Simulation summary

At the r2SCAN+rVV10 level, a-Se0.42Ge0.31Sb0.16As0.11 (remark: a learned potential made the glass; this method failed its lab check; its conductivities tend to be low) shows a Allen-Feldman thermal conductivity (600 K) of 0.173 W/(m K). According to r2SCAN+rVV10, a-Si0.9B0.1O1.95 (remark: a learned potential made the glass; this method failed its lab check; its conductivities tend to be low) has a Allen-Feldman thermal conductivity (100 K) of 0.429 W/(m K), a Allen-Feldman thermal conductivity (150 K) of 0.596 W/(m K), a Allen-Feldman thermal conductivity (200 K) of 0.714 W/(m K), a Allen-Feldman thermal conductivity (250 K) of 0.801 W/(m K), a Allen-Feldman thermal conductivity (400 K) of 0.957 W/(m K) and a Allen-Feldman thermal conductivity (500 K) of 1.01 W/(m K). According to r2SCAN+rVV10, amorphous Hf45Zr23Si18Al14 oxynitride with 23% N (remark: a learned potential made the glass; this method failed its lab check; its conductivities tend to be low) has a Allen-Feldman thermal conductivity (600 K) of 0.963 W/(m K). At the r2SCAN+rVV10 level, a-Se0.82Ge0.13Sb0.05 (remark: a learned potential made the glass; this method failed its lab check; its conductivities tend to be low) shows a Allen-Feldman thermal conductivity (600 K) of 0.133 W/(m K). According to r2SCAN+rVV10, a-Te0.86As0.07Sb0.07 (remark: a learned potential made the glass; this method failed its lab check; its conductivities tend to be low) has a Allen-Feldman thermal conductivity (600 K) of 0.147 W/(m K). According to r2SCAN+rVV10, amorphous In72Hf28 oxide (remark: a learned potential made the glass; this method failed its lab check; its conductivities tend to be low) has a Allen-Feldman thermal conductivity (100 K) of 0.442 W/(m K), a Allen-Feldman thermal conductivity (150 K) of 0.592 W/(m K), a Allen-Feldman thermal conductivity (200 K) of 0.699 W/(m K), a Allen-Feldman thermal conductivity (250 K) of 0.773 W/(m K), a Allen-Feldman thermal conductivity (400 K) of 0.885 W/(m K) and a Allen-Feldman thermal conductivity (500 K) of 0.918 W/(m K). At the r2SCAN+rVV10 level, amorphous Al53Y47 oxide (remark: a learned potential made the glass; this method failed its lab check; its conductivities tend to be low) shows a Allen-Feldman thermal conductivity (600 K) of 1.14 W/(m K). According to r2SCAN+rVV10, amorphous In41Sn23Zn22W14 oxide (remark: a learned potential made the glass; this method failed its lab check; its conductivities tend to be low) has a Allen-Feldman thermal conductivity (100 K) of 0.410 W/(m K), a Allen-Feldman thermal conductivity (150 K) of 0.534 W/(m K), a Allen-Feldman thermal conductivity (200 K) of 0.618 W/(m K), a Allen-Feldman thermal conductivity (250 K) of 0.676 W/(m K), a Allen-Feldman thermal conductivity (400 K) of 0.764 W/(m K) and a Allen-Feldman thermal conductivity (500 K) of 0.790 W/(m K). According to r2SCAN+rVV10, a-Se0.89P0.11 (remark: a learned potential made the glass; this method failed its lab check; its conductivities tend to be low) has a Allen-Feldman thermal conductivity (600 K) of 0.137 W/(m K). At the r2SCAN+rVV10 level, amorphous Al59Si41 oxide (remark: a learned potential made the glass; this method failed its lab check; its conductivities tend to be low) shows a Allen-Feldman thermal conductivity (100 K) of 0.464 W/(m K), a Allen-Feldman thermal conductivity (150 K) of 0.690 W/(m K), a Allen-Feldman thermal conductivity (200 K) of 0.856 W/(m K), a Allen-Feldman thermal conductivity (250 K) of 0.979 W/(m K), a Allen-Feldman thermal conductivity (400 K) of 1.19 W/(m K) and a Allen-Feldman thermal conductivity (500 K) of 1.27 W/(m K). According to r2SCAN+rVV10, amorphous lanthanum magnesium strontium oxynitride (Mg/(La+Mg+Sr) = 0.12, Sr/(La+Mg+Sr) = 0.08, N/(N+O) = 0.06) (remark: a learned potential made the glass; this method failed its lab check; its conductivities tend to be low) has a Allen-Feldman thermal conductivity (100 K) of 0.427 W/(m K), a Allen-Feldman thermal conductivity (150 K) of 0.552 W/(m K), a Allen-Feldman thermal conductivity (200 K) of 0.630 W/(m K), a Allen-Feldman thermal conductivity (250 K) of 0.679 W/(m K), a Allen-Feldman thermal conductivity (400 K) of 0.748 W/(m K) and a Allen-Feldman thermal conductivity (500 K) of 0.767 W/(m K).